| formula | space group | system | method | remark | result |
|---|---|---|---|---|---|
| Cs4AgAuAs2 | C2/m, no. 12 | - | r2SCAN + SOC | - | r2SCAN Eg w/ SOC 1.08 eV |
| Hf(10-11) [P6_3/mmc]/SrP(10-10) [P-62m] | - | - | r2SCAN+rVV10 | - | d_min (film–substrate) 2.53 Å; interface dipole 1.80 eV |
| langasite-type Ca3Ga3TaSi2O14 | - | p-type conduction | HSE06 + SOC | The holes are so heavy that they may hop rather than move in bands, which the calculation assumes | thermopower at 300 K for a doping level of 1e+18 cm⁻³ 804 μV K⁻¹; thermopower at 300 K for a doping level of 1e+19 cm⁻³ 606 μV K⁻¹; thermopower at 300 K for a doping level of 1e+20 cm⁻³ 408 μV K⁻¹; thermopower at 300 K for a doping level of 1e+21 cm⁻³ 213 μV K⁻¹ |
| scottyite (BaCu2Si2O7) | - | (001) facet, top layer 2 O, then 2 Cu | DFT-r2SCAN | - | magnetization integrated within the sphere around each topmost Cu atom 0.51 μB |
| BaPd2As2 | P4/mmm | (001) surface, ending in half a plane of Ba over As | DFT-r2SCAN | - | workfunction 1.97 eV |
| Al3Te3I | Pnma, no. 62 | evaluated at temperature T = 300 K | r2SCAN+rVV10 | - | 3rd-order/2nd-order force ratio in percent for thermal displacements with classical statistics 18; percentage contribution of four-phonon processes to the scattering of heat-carrying phonons 14; wave-like tunneling share of κL in percent 2 |
| CaTaNbO4 | Pma2, no. 28 | temperature: 300 | DFT-r2SCAN | - | largest eigenvalue of κ_lat (r2SCAN, phonon BTE, T = 300 K) 33.63 W/m-K; Tr(κL)/3 of the isotopically pure material at 300 K (BTE, r2SCAN functional) 24.55 W/m-K; four-phonon scattering rate of heat-carrying phonons normalized to their total rate at 300 K (Boltzmann equation, r2SCAN functional) 2.7 %; phonon MFP at 50% of cumulative κL at 300 K from the Boltzmann transport equation with r2SCAN 75.0 nm; lattice thermal conductivity κa at 300 K from r2SCAN BTE calculations 30.91 W/m-K; phonon thermal conductivity along b at 300 K from r²SCAN Boltzmann transport calculations 7.56 W/m-K |
| Ga7P3As2Sb2 | P1 | neutral Sb vacancy (site 2 of 2), 28-atom cell, from the pure elements | DFT-r2SCAN | - | ΔEf 2.78 eV |
| ZrSiTe | P4/nmm, no. 129 | - | r2SCAN+rVV10 | - | average linear CTE at 100 K 8.8 ×10⁻⁶ K⁻¹; average linear CTE at 200 K 12.0 ×10⁻⁶ K⁻¹; average linear CTE at 300 K 12.9 ×10⁻⁶ K⁻¹; average linear CTE at 400 K 13.3 ×10⁻⁶ K⁻¹; average linear CTE at 500 K 13.5 ×10⁻⁶ K⁻¹; average linear CTE at 700 K 13.9 ×10⁻⁶ K⁻¹ |
| Au3In2Sn2 | C2/m, no. 12 | - | DFT-r2SCAN | - | number of 5d electrons per gold atom in filled states 9.6; DOS-weighted average of E − EF over occupied Au 5d states -4.99 eV; number of 5s electrons per indium atom in filled states 1.4; DOS-weighted average of E − EF over occupied In 5s states -5.19 eV; number of 5p electrons per indium atom in filled states 1.9; DOS-weighted average of E − EF over occupied In 5p states -3.73 eV |
| Sc2AsSe | P6_3/mmc, no. 194 | neutral As vacancy defect, at the As-rich extreme | DFT-r2SCAN | - | formation energy without structural relaxation 4.35 eV; net magnetic moment change Δμ 0.0 μB |
| La2O2Se | P-3m1, no. 164 | - | DFT-r2SCAN | - | high-frequency dielectric constant 5.16; ionic dielectric constant 10.9; real part of the refractive index 2.27; birefringence Δn 0.032; reflectance R (hν < Eg) 0.151; electronic contribution to the polarizability 14.4 Å³ per formula unit |
| CdMg4SSe4 | I-4m2, no. 119 | - | PET-OMAD-S (machine-learned potential) | - | lowest ω_opt(Γ) (< 0 if imaginary) 35.46 cm-1 |
| Ba5B4TeO14 | P4/mnc, no. 128 | evaluated at temperature T = 300 K | DFT-r2SCAN | - | lattice contribution to the thermal conductivity 0.85 W/m-K; isotopically pure lattice thermal conductivity 0.86 W/m-K; lattice thermal conductivity κL for 100 nm grains 0.79 W/m-K; lattice heat diffusivity 0.42 mm²/s; volumetric heat capacity at constant volume 2.03 MJ/(m³ K); anharmonic phonon linewidth as a percentage of phonon frequency (weighted by heat capacity) 5.4 |
| Ge(111)/Ti3SiC2 interface | - | - | r2SCAN with HSE06 band edges | this method failed its lab check | electron injection barrier 0.47 eV; hole injection barrier 0.18 eV |
| CaZn2Ge2 | I4/mmm | (101) surface, ending in half a plane of Ca over Zn | DFT-r2SCAN | - | mean in-plane tensile surface stress 0.9 N/m |
| Ca2Y2Pt3 | R-3m, no. 166 | - | DFT-r2SCAN | - | volume per atom 23.7 Å3/atom |
| Zr2Si(001) [I4/mcm]/IrO2(110) [P4_2/mnm] | - | - | r2SCAN+rVV10 | - | work of interfacial separation 5.58 J/m2; d_min (film–substrate) 2.08 Å; contact potential -1.89 eV |
| Co(10-11) [P6_3/mmc]/AlGaN2(010) [Pmc2_1] [wurtzite (10-10)] | - | - | r2SCAN+rVV10 | - | d_min (film–substrate) 2.09 Å; interface dipole 0.169 eV |
| Ti3Ta2NbV3Ru3 | Cmm2, no. 35 | - | DFT-PBEsol | - | volume per atom 14.8 Å3/atom |
| Cs2AsOF5 | I4mm, no. 107 | - | vdW-DF-cx | - | volume per atom 20.1 Å3/atom |
| Tl3BeF5 | I4/mcm | - | r2SCAN shifted to the HSE06 gap | - | static refractive index n(0) 1.87; high-frequency dielectric constant 3.49; refractive index at a wavelength of 589 nm 1.92; static electronic birefringence 0.016; optical birefringence at 589 nm 0.019; Abbe number Vd 26 |
| BaAg3Al2 | P6/mmm, no. 191 | - | r2SCAN+rVV10, with independent particles | - | k_film(193 nm) 1.53; film n at 193 nm 0.98; thickness needed to block 193 nm light to OD 3 74 nm |
| Cu2InBSe4 | I-4, no. 82 | - | r2SCAN + SOC | The undoped crystal's own electrons and holes change the coefficient by 10 μV/K or more up to 10¹⁸ per cm³ at 900 K, and the second set's often at heavier doping and lower temperature too. Those values hang on the gap, and on giving electrons and holes the same relaxation time. r2SCAN usually makes a gap too narrow. HSE06 gives these bands a gap of 1.63 eV | S (undoped, τ ∝ 1/DOS, 600 K) -716 μV K⁻¹; S (undoped, τ ∝ 1/DOS, 900 K) -449 μV K⁻¹ |
| BaSrIn | Pnma, no. 62 | - | DFT-r2SCAN | - | formation energy from the elements -0.41 eV atom⁻¹ |
| C4H12Br4CuN2 | C2/c, no. 15 | - | r2SCAN+rVV10 | - | bulk modulus B0 17 GPa |
| NiAs-type TiSb | P63/mmc | - | DFT-r2SCAN | - | absorptive part of the interband relative permittivity at 3 eV 14; absorptive part of the interband relative permittivity at 5 eV 10 |
| Ba3IrO7 | P4/mbm | (100) surface, 11.6 Å film | DFT-r2SCAN | - | workfunction 4.58 eV |
| Mg3(PO4)2 | P-1 | - | DFT-r2SCAN | - | m*h (6° off [10−1]) 17 m₀; hole effective mass mh* at 10° from the b* axis 34 m₀ |
| Cu2Zn3O5 | I-4m2, no. 119 | - | r2SCAN+U | - | magnetic moment per atom 0.00 μ_B/atom |
| Cu2InGaO4 | P-3m1 | - | DFT-r2SCAN | - | magnetic moment per atom 0.00 μ_B/atom |
| SeI2Br6 | C2/c, no. 15 | - | r2SCAN+rVV10 | - | electric field gradient (EFG) Vzz at selenium nuclei -17.2 ×10²¹ V/m²; EFG asymmetry parameter η at the Se site 0.24; electric field gradient (EFG) Vzz at iodine nuclei 160 ×10²¹ V/m²; EFG asymmetry parameter η at the I site 0.18; modulus of the iodine nuclear quadrupole coupling e²Qq/h 2666 MHz; highest-frequency I NQR line 794 MHz |